Calculated properties

crystal & space group & system & functional & remark & result \\
\hline
Ca$_{3}$Pd$_{7}$Ga$_{4}$ & C2/m, No. 12 & - & DFT (r2SCAN) & - & average Bader charge of Ca 1.40 e; average Bader charge of Pd -0.72 e; average Bader charge of Ga 0.20 e \\
plutonium tetrabromide (PuBr$_{4}$) & C2/m, No. 12 & - & r2SCAN+rVV10 & - & Pu 6d PDOS per atom integrated over occupied states 2.2; Pu 5f PDOS per atom integrated over occupied states 5.0; normalized first moment of the occupied Pu 5f projected density of states about the VBM -1.45 eV; Br 4p PDOS per atom integrated over occupied states 5.2; normalized first moment of the occupied Br 4p projected density of states about the VBM -1.80 eV \\
dicalcium hexaborate (Ca$_{2}$B$_{6}$O$_{11}$) & P2$_{1}$/c, No. 14 & vanadium at the calcium position, site 4e at 0.42 0.16 0.64 & r2SCAN with HSE06 band edges & - & ZPL (e⁻ capture at q = +1) 4.89 eV; Franck–Condon shift for electron capture at charge +1 1.27 eV; average vibrational quantum for electron capture by a centre of charge +1 86 meV; lower limit of the Huang-Rhys parameter for electron capture at q = +1 14.8; classical barrier for nonradiative electron capture in the +1 charge state 2.57 eV; photoluminescence peak energy for radiative recombination of a conduction-band electron with the defect in charge state +1 3.62 eV \\
CaRhBN(001) & P4/nmm, No. 129 & CaN-terminated, with B beneath & DFT (r2SCAN) & - & E$_{surf}$ 0.9 J/m2 \\
AgInS$_{2}$(103)/AgAlS$_{2}$(103) & - & - & r2SCAN+rVV10 with dielectric-dependent hybrid r2SCAN band edges & not checked against measurements & VBO (AgInS$_{2}$ relative to AgAlS$_{2}$) 0.50 eV; CBO (AgInS$_{2}$ relative to AgAlS$_{2}$) -1.54 eV \\
TaNb$_{10}$ & C2/m, No. 12 & +1% biaxial strain in the (001) plane & PET-OMat-S (machine-learned potential) & - & average volume per atom 18 Å³/atom \\
a-Al$_{42.86}$N$_{14.29}$O$_{42.86}$ & - & hydrogen at an interstitial site, mean over sites & DFT (r2SCAN) & the same calculation in HSE06 failed its lab check in oxides; a learned potential made the glass & transition level ε(+/0) measured from the VBM 3.74 eV; transition level ε(0/-) measured from the VBM 1.17 eV; transition level ε(+/-) measured from the VBM 2.46 eV \\
Rh$_{3}$MnAs$_{4}$ & Pm, No. 6 & - & MACE-MPA-0 (machine-learned potential) & without LO-TO splitting & highest phonon wavenumber at q = 0 (without LO–TO splitting) 244 cm-1 \\
Y$_{2}$MgPt$_{4}$Si$_{3}$ & P-4m2, No. 115 & - & DFT (r2SCAN) & - & reflectance at 450 nm 40 %; reflectance at 550 nm 44 %; reflectance at 633 nm 51 %; reflectance at 650 nm 53 % \\
SrZn2As2 & P-3m1 & (0001) surface, ending in Zn over As, from the bulk band edges & hybrid DFT (HSE06) & - & surface ionization potential 4.7 eV \\
neptunium trichloride (NpCl$_{3}$) & P6$_{3}$/m, No. 176 & 237Np Mössbauer parameters & DFT (r2SCAN) & - & δ$_{IS}$ (Np, rel. to NpAl$_{2}$) 34 mm/s \\
Pb$_{3}$SnO$_{8}$ & P3$_{2}$21, No. 154 & - & DFT (r2SCAN) & - & density 7.31 g/cm³; signed distance to the hull of all other phases (positive above) 347 meV atom⁻¹; atomization energy per atom 3.71 eV atom⁻¹ \\
K3VBr6 & R-3c & - & r2SCAN+U+rVV10 & - & root-mean-square displacement of K along one axis at 298 K 0.177 Å; root-mean-square displacement of V along one axis at 298 K 0.126 Å; root-mean-square displacement of Br along one axis at 298 K 0.158 Å \\
In(101)–rock salt-structured KCl(110) interface & - & - & r2SCAN+rVV10 & this method failed a lab check: a work of adhesion's change between two substrates & interface separation energy 0.31 J/m2; work of adhesion (lesser of the work of separation and twice the metal surface energy) 0.31 J/m2; equilibrium contact angle 113 ° \\
C3H10ClN3S & P-1 & - & hybrid DFT (HSE06) & - & theoretical band-gap energy 5.9 eV \\
CaLa2CoO6 & P21/c & - & r2SCAN+U & - & average electron effective mass 14.00 m_e \\
Cs$_{3}$Ac$_{3}$ThSe$_{8}$ & R-3m, No. 166 & - & r2SCAN+rVV10 & - & maximum phonon frequency 186 cm-1; highest long-wavelength LO phonon frequency ω$_{LO}$ 186 cm-1; ⟨ω$_{ph}$⟩ 99 cm-1; Debye temperature from the mean phonon frequency 189 K; largest phonon band gap 14 cm-1; E$_{ZPE}$ 18.3 meV atom⁻¹ \\
Ba$_{3}$Al(BO$_{3}$)$_{3}$ & R-3, No. 148 & vacancy on the boron sublattice & r2SCAN with HSE06 band edges & - & number of unpaired electrons per defect of charge +2 1; number of unpaired electrons per defect of charge +1 0.00; number of unpaired electrons per defect of charge 0 1; number of unpaired electrons per defect of charge -1 0.00; number of unpaired electrons per defect of charge -3 0.00 \\
Mg2TiVIr2Zn2 & P-4m2 & 1 + 1 superlattice & DFT-PBEsol & - & average volume per atom 15 Å³/atom \\
Rb4AgPu3O12 & I4/m & - & r2SCAN+U & - & total spin moment (SOC included) 2.75 μB per formula unit \\
CaRhSb$_{2}$ & R3m, No. 160 & - & r2SCAN+rVV10 & - & Rh 4d PDOS per atom integrated over occupied states 8.5; E$_{F}$-referenced center of mass of the occupied Rh 4d partial DOS -2.61 eV; Sb 5s PDOS per atom integrated over occupied states 1.7; E$_{F}$-referenced center of mass of the occupied Sb 5s partial DOS -9.60 eV; Sb 5p PDOS per atom integrated over occupied states 3.7; E$_{F}$-referenced center of mass of the occupied Sb 5p partial DOS -3.08 eV \\
nickel oxide (NiO) & I4/m, No. 87 & on the lattice of SnO & r2SCAN+rVV10 & - & average nearest-neighbor distance 1.858 Å; mean distance d$_{avg}$ of the 3 nearest atoms from the Ni site 1.861 Å \\
wurtzite AlN & P63mc & C on N's site next to interstitial H & PBE0 & - & transition level ε(+/0) measured from the VBM 0.86 eV; transition level ε(0/2-) measured from the VBM 4.87 eV \\
MgNb$_{2}$Pt$_{9}$ & P4/mmm, No. 123 & - & DFT (r2SCAN) & - & 4d-projected local density of states at the Fermi level per eV per niobium atom 0.46; 5d-projected local density of states at the Fermi level per eV per platinum atom 0.13 \\